| Compound | Symmetry | Theory | Remark | Result |
|---|---|---|---|---|
| B2 Dy1 Ir2 | Fddd | PBE | - | conventional cell volume (Z = 8) 588.0 Å³ |
| Bi3 Cs3 Sn1 | P1 | PET-MAD-S 1.6 (machine-learned potential) | - | cell volume V (Z = 1) 340.0 Å³; volume per atom 48.57 Å³ |
| calcium stannate | Pnma | vdW-DF-cx | - | volume of the unit cell 248.2 Å³; number of atoms in the cell 20 |
| ordered ZnS<sub>0.4</sub>Te<sub>0.6</sub> | I-4m2 | SCAN+rVV10 | - | cell volume 483.2 Å³; number of atoms in the cell 20 |
| Ga1 Hf1 Ni2 | Fm-3m | vdW-DF2 | - | volume of the unit cell 241.4 Å³; number of formula units Z 4 |
| Ta1 Ti1 Zn4 | Pmmm | r2SCAN | - | conventional cell volume 89.82 Å³; number of formula units Z 1 |
| La3AgSiS7 | P63 | MACE-MPA-0 (machine-learned potential) | - | conventional cell volume (24 atoms) 557.8 Å³; volume per atom 23.24 Å³ |
| Ca1 Ge2 Sc2 | P4mm | PET-OMAD-S (machine-learned potential) | - | unit cell volume (5 atoms) 146.3 Å³; volume per atom 29.26 Å³ |
| Cd1 O1 Zn1 Zr4 | P-1 | HSE06 | - | cell volume 259.1 Å³; number of atoms in the cell 14; volume per atom 18.50 Å³ |
| C15 ScAl<sub>2</sub> | Fd-3m | PBE | - | cell volume V (Z = 8) 437.0 Å³ |
| B2 Mn2 Tb1 | I4/mmm | MACE-MPA-0 (machine-learned potential) | not the ground state | unit-cell volume 122.4 Å³; number of formula units Z 2 |
| Al1 Nb1 Zn2 | P4/mmm | r2SCAN | - | unit cell volume 60.09 Å³; number of formula units Z 1; volume per atom 15.02 Å³ |
| Co1 Mn2 Sn1 | F-43m | r2SCAN | - | unit-cell volume 239.2 Å³; number of formula units Z 4 |
| Ba3Al2Pb2 | Immm | vdW-DF-C09 | - | unit cell volume 496.9 Å³; number of atoms in the cell 14 |
| Cd1 Hg1 Se1 Te1 | Pm | PBEsol | - | conventional cell volume 251.9 Å³; number of atoms in the cell 8 |
| Al1 Sn3 V12 | Fm-3 | PBEsol | - | unit-cell volume 923.6 Å³; number of formula units Z 4; volume per atom 14.43 Å³ |